Simulation summary

Calculations on the (0 1 -1) facet of Rb2Pb4O7 in P-1, #2 (terminated by 2 Rb, with O beneath, from the bulk band edges) with hybrid DFT (HSE06) yield a surface ionization energy of 4.2 eV.
Calculations on filled skutterudite ThOs4As12 with DFT (r2SCAN) yield a Th-site Vzz of 0.00 ×10²¹ V/m², an As-site Vzz of -15.2 ×10²¹ V/m², an asymmetry parameter η of the As EFG tensor of 0.37, an unsigned quadrupole coupling constant (QCC) of As of 114 MHz and a highest ν_NQR(As) of 58.3 MHz.
With DFT (r2SCAN), we obtain for CoNi in Pmmn, #59 a bulk modulus B of 225 GPa.
Calculations on Zn2In2S5 in R3m, #160 with HSE06 + spin-orbit coupling yield an intrinsic a-axis conductivity per unit relaxation time (σa/τ) at T = 600 K of 0.0012 ×10¹⁸ per Ω m s, an intrinsic a-axis conductivity per unit relaxation time (σa/τ) at T = 900 K of 0.032 ×10¹⁸ per Ω m s, a ratio of c-axis electrical conductivity to relaxation time at 600 K without doping of 0.00093 ×10¹⁸ per Ω m s and a ratio of c-axis electrical conductivity to relaxation time at 900 K without doping of 0.022 ×10¹⁸ per Ω m s.
With r²SCAN+U and HSE06, we obtain for BiCrO4 in Cmcm, #63 (remark: has imaginary modes) a frequency of the highest polar LO mode of 987 cm⁻¹.
Calculations on TlUF5 in P21/c, #14 with r²SCAN+U yield an E_form of -3.5 eV atom⁻¹.
With DFT (r2SCAN), we obtain for V2CrCo3 in Cmmm, #65 a single-crystal elastic constant C11 of 338 GPa, a single-crystal elastic constant C12 of 91.7 GPa, a single-crystal elastic constant C13 of 166 GPa, a single-crystal elastic constant C22 of 335 GPa, a single-crystal elastic constant C23 of 161 GPa and a single-crystal elastic constant C33 of 277 GPa.
Calculations on ZrTi2Ge in P42/n, #86 (double counting: fixed, bands: pbesol, kelvin: 600) with PBEsol+DMFT at 600 K with a fixed double counting, paramagnetic yield a DMFT spectral gap in the paramagnetic state of 0.0 eV, a DMFT quasiparticle mass enhancement m*/mb of 1.22, a coefficient of the T-linear electronic heat capacity per formula unit in DMFT of 14.6 mJ/(mol K²), a maximum single-axis long-lived local moment of the paramagnetic phase from DMFT of 0.29 Bohr magnetons and a highest DMFT-calculated instantaneous local moment along the quantization axis of 1.68 Bohr magnetons.
Calculations on Pt3Cd in P-6m2, #187 with DFT (PBEsol) yield a direction-averaged resistivity scaling figure of merit (ρ0λ) of 6.612 10⁻¹⁶ Ω m², a basal-plane resistivity scaling figure of merit (ρ0λ) of 5.588 10⁻¹⁶ Ω m², a c-axis resistivity–mean free path product of 10.44 10⁻¹⁶ Ω m², a polycrystalline Poisson's ratio ν (Hill average) of 0.375, a polycrystalline longitudinal sound velocity of 4.085 km/s and a transverse elastic wave velocity in the polycrystal of 1.825 km/s.
Calculations on Ba2ZnOsO6 in Fm-3m, #225 with DFT (r2SCAN) yield an avg. Bader vol. (Ba) of 21.0 Å³, an avg. Bader vol. (Zn) of 8.6 Å³, an avg. Bader vol. (Os) of 9.8 Å³ and an avg. Bader vol. (O) of 12.0 Å³.
Calculations on SrMnCuAs2 in I-4m2, #119 with r²SCAN + spin-orbit coupling yield a spin part of the magnetisation of 0.45 T.
With DFT (r2SCAN), we obtain for Sr3CaMn2O5S2 in I-4m2 (at 600 K) a third-order anharmonic force in classically sampled thermal configurations as a percent of the harmonic force of 23, a four-phonon scattering as a percentage of all scattering of heat-carrying phonons of 17 and a percentage of κ_lat carried by phonon coherences of 22.